Computed values

Crystal & Space group & System & Functional & Remark & Result \\
\hline
Ti$_2$Ir$_6$B & P4/mmm & - & DFT (r2SCAN) & - & mean atomic volume 13.8 Å3/atom \\
ZrPd$_3$Au$_3$ & P6$_3$/m & - & DFT (r2SCAN) & - & calculated electronic band gap E$_g$ with SOC included 0.00 eV \\
Ni(111) on ZnAl2O4(001) (spinel structure) & - & - & r²SCAN+rVV10 & this method failed a lab check: a work of adhesion's change between two substrates & separation work 1.56 J/m2; interfacial work of adhesion (bounded above by 2γ of the metal) 1.56 J/m2; contact angle θ 112 deg \\
HfTa4Nb2 & Ama2 & - & DFT (r2SCAN) & - & imaginary part of the interband dielectric function at 0.5 eV 130; imaginary part of the interband dielectric function at 0.75 eV 88; imaginary part of the interband dielectric function at 1 eV 67; imaginary part of the interband dielectric function at 1.25 eV 58; imaginary part of the interband dielectric function at 1.5 eV 48; imaginary part of the interband dielectric function at 2 eV 28 \\
K2(OH)Br & P21/m & (100) surface, ending in H over Br, from the bulk band edges & DFT (r2SCAN) & - & surface electron affinity χ 1.22 eV \\
Hf6MnCo5 & Cmmm & - & DFT (r2SCAN) & - & maximum ρλ over the transport axes 19.1 ×10⁻¹⁶ Ω m²; degree of transport spin polarisation 46 % \\
PbPdBr$_6$ & C2/c & - & r²SCAN+rVV10 & - & energy above the convex hull 8 meV/atom; atomization energy per atom 2.64 eV per atom; crystal density 5.64 g/cm^3; spin-orbit-corrected formation energy per atom -0.543 eV per atom \\
Sc$_2$ZrB$_6$ & P6/mmm & - & DFT (r2SCAN) & - & first-neighbor distance r(B–B) 1.82 Å; minimum Sc–B interatomic distance 2.53 Å; minimum Zr–B interatomic distance 2.54 Å \\